formula; space group; method; result
ZrTaTi2Si4; Pmmm, #47; DFT (PBEsol); volume of the conventional unit cell (8 atoms) 122.5 Å³
HfPtSe3Te; P3m1; HSE06+D3(BJ); "unit cell volume 137.8 Å³; number of atoms in the cell 6; volume per atom 22.97 Å³"
Zn3GeAl; P63mc; PET-OMat-S (machine-learned potential); unit-cell volume (10 atoms) 164.0 Å³
Al8C3N4; R-3m; r2SCAN meta-GGA; "cell volume V (hexagonal axes) 495.0 Å³; number of formula units Z 3"
Fe5Ni3; Cmmm, #65; r2SCAN meta-GGA; unit cell volume (Z = 2) 183.0 Å³
Sc2Au2CuAg; I4/mmm, #139; HISS; unit-cell volume (Z = 4) 423.8 Å³
Zr3Al2O; P4132; r2SCAN meta-GGA; "unit cell volume 400.1 Å³; number of formula units Z 4"
Nb4CNS2; P-3m1, #164; MACE-MPA-0 (machine-learned potential); "volume of the unit cell 108.4 Å³; number of formula units Z 1; volume per atom 13.55 Å³"
In4B; C2/m, #12; r2SCAN meta-GGA; conventional cell volume (Z = 24) 2730 Å³
MgCd2STe2; P3m1; DFT-LDA; "unit cell volume 179.4 Å³; number of formula units Z 1"
c-In2O3; -; r2SCAN meta-GGA; "volume of the conventional unit cell 1055 Å³; number of atoms in the cell 80"
Te-I; -; DFT (PBE); "unit cell volume 104.0 Å³; number of atoms in the cell 3"
ZrSn2Te6; R-3; r²SCAN+D3(BJ); "cell volume (hexagonal axes, Z = 3) 866.1 Å³; volume per atom 32.08 Å³"
Li2HgI4; I-4, #82; revPBE+D3(BJ); "unit cell volume (Z = 2) 483.6 Å³; volume per atom 34.54 Å³"
In2GaB2P5; R3m, #160; r2SCAN meta-GGA; "volume of the conventional unit cell (hexagonal axes) 563.5 Å³; number of atoms in the cell 30"
ZrMo2O5; P1, #1; r2SCAN meta-GGA; unit cell volume (24 atoms) 301.7 Å³